compound	symmetry	theory	result
intermetallic YPt2Zn	I4/mmm	BEEF-vdW	unit cell volume (Z = 2) 145.2 Å³; volume per atom 18.15 Å³
1T-TiLiS2	P-3m1	PBEsol	unit cell volume 61.03 Å³; number of formula units Z 1
titanium platinum telluride (Ti6PtTe2)	P-62m	PBEsol	unit cell volume (Z = 1) 158.4 Å³
CdPbCaO2Cl2	Cm	PBEsol	unit cell volume 284.4 Å³; number of formula units Z 2
Cs3AuSe2	R-3c	PBEsol	unit cell volume (hexagonal axes, Z = 6) 1536 Å³
GeZr2O6	C222	SevenNet-0 (machine-learned potential)	unit cell volume 416.6 Å³; number of formula units Z 2; volume per atom 23.15 Å³
cesium gold aluminum fluoride (CsAuAlF6)	C2	PBEsol	unit cell volume 338.4 Å³; number of formula units Z 2
indium aluminum phosphide (In2AlP3)	Cmc21	MACE-MPA-0 (machine-learned potential)	unit cell volume (Z = 4) 587.6 Å³; volume per atom 24.48 Å³
uranium nitride (U3N5)	R-3m	r2SCAN	unit cell volume (hexagonal axes, Z = 3) 314.4 Å³; volume per atom 13.10 Å³
barium scandium oxide (Ba3Sc4O9)	I4/mmm	r2SCAN	unit cell volume (Z = 2) 489.9 Å³; volume per atom 15.31 Å³
cesium potassium telluride (CsK5Te3)	P3m1	r2SCAN+rVV10	unit cell volume (9 atoms) 424.1 Å³
Ta31Li32SiO64	Cm	r2SCAN	unit cell volume (Z = 2) 2429 Å³; volume per atom 9.490 Å³